Simulation summary

Au6Sn2Bi3Sb (space group Amm2), +1.6% uniaxial strain along [001] by MVS -> density of states within about 0.4 eV of the Fermi level 0.406 states/eV per atom